Calculated properties

compound & symmetry & system & functional & remark & result \\
\hline
SrEuMgWO₆ & F4̄3m & - & DFT-r2SCAN & - & absolute value of the nuclear quadrupole coupling constant of oxygen 0.280 MHz; O NQR frequency ν_NQR (highest line) 0.077 MHz \\
Rb₂NaTaS₄ & P1̄ & - & r2SCAN+rVV10 & - & E above hull 0.0 meV atom⁻¹; cohesion energy 4.38 eV/atom; density 3.56 g cm⁻³; SOC-corrected formation energy -1.448 eV/atom \\
a-Nb₁₀.₈Ti₁₀.₈Ta₈.₄O₆₉.₉ & - & - & r2SCAN+rVV10 & a learned potential made the glass; this method failed its lab check; its conductivities tend to be low & Allen-Feldman thermal conductivity at 300 K 0.800 W/m-K; thermal diffusivity a (T = 300 K) 0.356 mm²/s \\
LaPd₅/Cd₂SeTe(001) & - & - & r2SCAN with HSE06 band edges & this method failed its lab check & E_c − E_F at the interface -0.22 eV; E_F − E_v at the interface 1.32 eV \\
Ge(111) (Fd3̄m)/BN(110) (F4̄3m) heterointerface, lattice match 2 & - & - & r2SCAN+rVV10 with HSE06 band edges & - & ΔE_v (Ge relative to BN) 2.85 eV; ΔE_c (Ge relative to BN) -2.27 eV \\
CaMg5Sb4 & P-3m1 & 121Sb Mössbauer spectrum & r2SCAN+rVV10 & - & ⟨δ⟩ relative to InSb 1.45 mm/s \\
KUSbO₆ & Ima2 & - & DFT-r2SCAN & - & conduction-band density-of-states effective mass 23 mₑ; conduction band effective density of states N_c at 300 K 2.7e+21 cm^-3; CB1–CB2 separation 0.00 eV; hole effective mass m_p* 2.5 mₑ; valence band DOS mass 5.0 mₑ; hole effective density of states (Nv) at 300 K 2.8e+20 cm^-3 \\
HfZrO₄ & Pc & Sr–H complex (Sr_Hf–Hᵢ), an ordered alloy & DFT-HSE06 & - & binding energy of the complex (> 0 is attractive) for Fermi level in the middle of the gap 0.48 eV; binding energy of the complex (> 0 is attractive) for Fermi level at the conduction band minimum 0.39 eV; binding energy of the complex (> 0 is attractive) for neutral defects 4.25 eV \\
BaPtIn₃ & P4/nmm & - & DFT-r2SCAN & - & number of 5p electrons per indium atom in filled states 2.2; E_F-referenced center of mass of the occupied In 5p partial DOS -2.82 eV \\
MoSi & P4/nmm & - & r2SCAN+DMFT at 600 K with a fixed double counting, paramagnetic & - & DMFT gap in the paramagnetic phase 0.0 eV; effective mass enhancement from dynamical mean-field theory 1.08; DMFT Sommerfeld coefficient per mole of formula units 1.4 mJ/(mol K²); largest instantaneous local magnetic moment along one axis from DMFT 1.70 μ_B; largest screened local moment along one axis from paramagnetic DMFT 0.05 μ_B \\
half-Heusler FeTiTe & - & - & r2SCAN+SOC & The undoped crystal's own electrons and holes change the coefficient by 10 μV/K or more up to 10¹⁸ per cm³ at 900 K, and the second set's often at heavier doping and lower temperature too. Those values hang on the gap, and on giving electrons and holes the same relaxation time. r2SCAN usually makes a gap too narrow & S (undoped, τ ∝ 1/DOS, 900 K) -511 μV K⁻¹ \\
BaGe₃ & P6₃/mmc & - & DFT-r2SCAN & - & ε_2 at 0.5 eV excluding the intraband (Drude) term 11; ε_2 at 0.75 eV excluding the intraband (Drude) term 8.9; ε_2 at 1 eV excluding the intraband (Drude) term 8.9; ε_2 at 1.25 eV excluding the intraband (Drude) term 9.3; ε_2 at 1.5 eV excluding the intraband (Drude) term 6.9; ε_2 at 2 eV excluding the intraband (Drude) term 8.0 \\